Computed values

Ta₃NiSe in Pmc2₁ was studied in r2SCAN+rVV10, where its unit cell volume equals 156.0 Å³, its number of atoms in the cell equals 10 and its volume per atom equals 15.60 Å³.

Within DFT-PBEsol, CsKTiF6 in P312 is found to have a unit cell volume of 193.8 Å³ and a number of formula units Z of 1.